Calculated properties

Sb2SeS2 [Pnma]; an independent-particle absorption spectrum (r²SCAN, shifted to HSE06's gap); computed absorption onset offset E_onset − Eg: 0.23 eV; double refraction for 589 nm light: 0.930; n at 589 nm: 3.77
Cu2EuSi2 [I4/mmm]; r²SCAN; 3p orbital population per Si atom (occupied states): 3.1; centroid of the occupied Si 3p PDOS (EF = 0): -3.20 eV